DFT results

K2CuP (Cmcm), (110) surface, slab: large; the study of adsorption in HSE06+D4 (starting from r2SCAN's structures) (remark: at this coverage); energy of adsorption of hydrogen from D4-corrected HSE06 -0.03 eV
Zn2Au4Ag5 (31-2) surface (C2/m, #12); the study of adsorption in HSE06+D4 (starting from r2SCAN's structures); energy of adsorption of hydrogen from D4-corrected HSE06 -0.06 eV; energy of adsorption of chlorine from D4-corrected HSE06 -1.17 eV; E_ads(H) − E_ads(Cl) (HSE06+D4) 1.11 eV